Simulation summary

formula	space group	system	theory	result
D019 MoCo3	P63/mmc	-	r2SCAN	E_hull 102 meV/atom; E_coh 4.85 eV per atom; total density of states (TDOS) at E_F 0.69 per eV per atom; unenhanced Sommerfeld coefficient γ 6.52 mJ/(mol K²); calculated density 9.82 g/cm^3
cubic Au3 Cd1	Pm-3m, #221	-	r2SCAN	E_hull 0.0 meV/atom; E_coh 2.99 eV per atom; total density of states (TDOS) at E_F 0.29 per eV per atom; unenhanced Sommerfeld coefficient γ 2.72 mJ/(mol K²); calculated density 16.2 g/cm^3; formation energy per atom including spin-orbit coupling -0.150 eV per atom
YRe4B4	P42/nmc	-	r2SCAN	E_hull 238 meV/atom; E_coh 6.78 eV per atom; total density of states (TDOS) at E_F 0.62 per eV per atom; unenhanced Sommerfeld coefficient γ 13.14 mJ/(mol K²); calculated density 13.34 g/cm^3; formation energy per atom including spin-orbit coupling -0.200 eV per atom
trigonal Al2 Ru7	P-3m1, #164	at the lattice parameters of Fe7Al2	PBEsol+DMFT	Sommerfeld coefficient γ 27.279 mJ/(mol K²)
trigonal In2 Pd4 Ti3(0001) surface	P-3m1, #164	8.5 Å thick	PBEsol+DMFT	Sommerfeld coefficient γ 29.187 mJ/(mol K²)
monoclinic K2 Np1 S6 U2	C2/m, #12	-	r2SCAN+rVV10	E_hull 25 meV/atom; E_coh 5.23 eV per atom; total density of states (TDOS) at E_F 0.15 per eV per atom; unenhanced Sommerfeld coefficient γ 3.8 mJ/(mol K²); calculated density 5.12 g/cm^3; formation energy per atom including spin-orbit coupling -1.812 eV per atom
orthorhombic Ba1 Ga2 In1	Pnma, #62	-	r2SCAN	E_hull 32 meV/atom; E_coh 3.06 eV per atom; total density of states (TDOS) at E_F 0.36 per eV per atom; unenhanced Sommerfeld coefficient γ 3.40 mJ/(mol K²); calculated density 6.01 g/cm^3
tetragonal Pb1 Pd2 Tb2	P4/mbm, #127	-	r2SCAN	entropy of lattice vibrations at 50 K 46.0 J/(mol K); entropy of lattice vibrations at 100 K 110.0 J/(mol K); entropy of lattice vibrations at 200 K 190.0 J/(mol K); entropy of lattice vibrations at 298 K 238.5 J/(mol K); entropy of lattice vibrations at 600 K 324.5 J/(mol K); entropy of lattice vibrations at 1000 K 388.0 J/(mol K)